Simulation summary

- Li3ZnScS4 [Pm]: DFT-PBEsol unit cell volume 319.5 Å³, number of formula units Z 2, volume per atom 17.75 Å³
- NiO6SnZr [No. 150]: r2SCAN+U+rVV10 unit cell volume 295.6 Å³, number of atoms in the cell 27, volume per atom 10.95 Å³
- Ge2Mg2Se2STe [Cm]: DFT-r2SCAN unit cell volume (16 atoms) 367.1 Å³
- W2Ru5Pt [Amm2]: DFT-r2SCAN unit cell volume 226.9 Å³, number of atoms in the cell 16, volume per atom 14.18 Å³
- Y7Cu3Te12 [P1]: r2SCAN+rVV10 unit cell volume 674.3 Å³, number of formula units Z 1, volume per atom 30.65 Å³
- Be2HgS2Se2Zn [No. 35]: DFT-PBEsol unit cell volume 308.8 Å³, number of atoms in the cell 16, volume per atom 19.30 Å³
- BrCl3Pu [No. 63]: r2SCAN+rVV10 unit cell volume 601.2 Å³, number of formula units Z 4
- Au2GeNa2Pb [No. 8]: PET-OMat-S (machine-learned potential) unit cell volume 283.9 Å³, number of formula units Z 2
- V2W7 [No. 164]: DFT-PBEsol unit cell volume (Z = 1) 135.9 Å³
- TiSbSe3 [Pnma]: r2SCAN+rVV10 unit cell volume 489.6 Å³, number of formula units Z 4
- FeNa4S4 [No. 114]: r2SCAN+rVV10 unit cell volume (18 atoms) 388.4 Å³
- F6PdTl2 [No. 164]: SevenNet-l3i5 (machine-learned potential) unit cell volume (Z = 1) 154.6 Å³
- N6NbTa5 [No. 174]: LAK unit cell volume (Z = 1) 141.2 Å³
- InGaAl2N4 [Pm]: PET-OMAD-S+D3(BJ) (machine-learned potential) unit cell volume (8 atoms) 93.38 Å³
- Cd2H4KMnO8 [No. 2]: DFT-r2SCAN unit cell volume 402.9 Å³, number of formula units Z 2
- CrHfMo3Zr [No. 160]: MS-PBEl unit cell volume (hexagonal axes, Z = 3) 309.2 Å³
- CIn4N2O [No. 121]: r2SCAN+D4 unit cell volume (16 atoms) 254.1 Å³
- Mg4NiTe4 [R3m]: r2SCAN+rVV10 unit cell volume (hexagonal axes, Z = 3) 797.6 Å³
- AlMgMo4 [No. 12]: DFT-PBEsol unit cell volume (Z = 2) 190.6 Å³, volume per atom 15.88 Å³
- Mn3FeIr12 [P4/mmm]: DFT-r2SCAN unit cell volume 222.4 Å³, number of atoms in the cell 16
- rock-salt RbF [Fm-3m]: MACE-MPA-0 (machine-learned potential) unit cell volume 187.1 Å³, number of formula units Z 4
- WMoIrPt [Pmmm]: SevenNet-l3i5 (machine-learned potential) unit cell volume 61.41 Å³, number of formula units Z 1
- marcasite-type iron diselenide: PET-MAD-S 1.6 (machine-learned potential) unit cell volume (6 atoms) 99.16 Å³, volume per atom 16.53 Å³
- Cd4SSe2Te [No. 8]: DFT-PBE unit cell volume 480.5 Å³, number of formula units Z 2